With r2SCAN, we obtain for Ta₂Pd (P4/nmm) a unit-cell volume (6 atoms) of 101.5 Å³. With PET-OMat-S (machine-learned potential), we obtain for ZrAgSn (F-43m) a unit-cell volume (12 atoms) of 276.6 Å³ and a volume per atom of 23.05 Å³. Calculations on TiSnS4 (Imma) with PBEsol yield a unit-cell volume (Z = 4) of 507.6 Å³ and a volume per atom of 21.15 Å³. Calculations on Ba3CaSe4 (P3m1) with r2SCAN yield a unit-cell volume of 565.1 Å³, a number of atoms in the cell of 16 and a volume per atom of 35.32 Å³. With r2SCAN, we obtain for ZrPd₄Cd₃ (Im-3m) a unit-cell volume of 276.2 Å³ and a number of atoms in the cell of 16. Calculations on CaMg5SnGeO2 (Amm2) with optB88-vdW yield a unit-cell volume of 342.6 Å³ and a number of atoms in the cell of 20. With PBEsol, we obtain for ordered Sn₀.₅Si₀.₅HfO₄ (Cmmm) a unit-cell volume (24 atoms) of 267.1 Å³. With PBE, we obtain for t-HfO₂ a unit-cell volume (Z = 2) of 68.02 Å³ and a volume per atom of 11.34 Å³. Calculations on RuBe₃ (I4mm) with r2SCAN yield a unit-cell volume (Z = 2) of 74.64 Å³ and a volume per atom of 9.330 Å³. With r2SCAN, we obtain for LiCu₂F₅ (Cmcm) a unit-cell volume (Z = 4) of 382.1 Å³. Calculations on ZrVSn (I4/mmm) with optB86b-vdW yield a unit-cell volume (12 atoms) of 233.2 Å³ and a volume per atom of 19.43 Å³. With PET-OMat-S (machine-learned potential), we obtain for V₆CrGe (P-3) a unit-cell volume (24 atoms) of 318.3 Å³ and a volume per atom of 13.26 Å³. Calculations on Na₂MgSnBr₆ (R3) with MACE-MPA-0 (machine-learned potential) yield a unit-cell volume (hexagonal axes, 30 atoms) of 930.2 Å³ and a volume per atom of 31.01 Å³. With r2SCAN, we obtain for Cs2AlGaS4 (C2) a unit-cell volume of 501.9 Å³ and a number of atoms in the cell of 16. Calculations on MoPt2-type WPt₂ with r2SCAN yield a unit-cell volume (6 atoms) of 91.02 Å³. With r2SCAN, we obtain for ordered CsSn₀.₅Ge₀.₅ (P-42c) a unit-cell volume (64 atoms) of 2890 Å³.